With DFT (PBEsol), we obtain for a substitutional oxygen impurity at the carbon site (O_C) (site 4 of 5) in W2Mo2CrC5 in #38 (1 out of 25) a substitution energy of -2.04 eV.
With DFT (r2SCAN), we obtain for a substitutional zirconium impurity at the niobium site (Zr_Nb) in V3TaNb2C6 in #2 (1 out of 4) a substitution energy of -0.49 eV.
With DFT (PBEsol), we obtain for a substitutional phosphorus impurity at the carbon site (P_C) (site 4 of 4) in GeSi3C3Sn in #5 (1 out of 12) a substitution energy of -0.78 eV.
Calculations on a substitutional aluminum impurity at the tin site (Al_Sn) (site 1 of 3) in LaPtSn2 in #11 (1 out of 16) with DFT (PBEsol) yield a substitution energy of -0.14 eV.
Calculations on a substitutional lithium impurity at the palladium site (Li_Pd) in Rh7Pd in #225 (1 out of 4) with DFT (PBEsol) yield a substitution energy of -0.41 eV.
With DFT (r2SCAN), we obtain for a substitutional antimony impurity at the hafnium site (Sb_Hf) in Hf2TiSe4Te2 in #12 (1 out of 6) (remark: doubtful: it includes the strain energy of another functional's geometry) a substitution energy of 3.74 eV.
Calculations on a substitutional silver impurity at the titanium site (Ag_Ti) in Ti2In5 in #127 (1 out of 8) with DFT (PBEsol) yield a substitution energy of 1.22 eV.
Calculations on a substitutional antimony impurity at the tellurium site (Sb_Te) (site 2 of 3) in Mg2Cd3Se2Te3 in #8 (1 out of 9) with hybrid DFT (HSE06) (remark: doubtful: it includes the strain energy of another functional's geometry) yield a substitution energy of 2.20 eV.
With hybrid DFT (HSE06), we obtain for a substitutional magnesium impurity at the copper site (Mg_Cu) in Cu2HgSnS2Te2 in #5 (1 out of 8) a substitution energy of -0.94 eV.
Calculations on a substitutional phosphorus impurity at the selenium site (P_Se) (site 3 of 3) in Pb4SnS2Se3 in #160 (1 out of 12) with DFT (PBEsol) (remark: doubtful) yield a substitution energy of 1.34 eV.
Calculations on N substituting for C in tetragonal YC2 in I4/mmm (1 in 16) with hybrid DFT (HSE06) yield a substitution energy of -0.89 eV.
Calculations on a substitutional antimony impurity at the phosphorus site (Sb_P) in CaNi4AsP2 in #123 (1 out of 8) with DFT (r2SCAN) yield a substitution energy of 1.19 eV.